GGA-PBEsol gives defect chalcopyrite ZnIn₂Se₄ an energy of formation of -0.56 eV per atom.
DFT-LDA predicts that a 2D slab of GeBiSbTe₄ (R3m) (2 ML) (remark: doubtful: it includes the strain energy of another functional's geometry) has a cleavage energy of 0.28 J/m².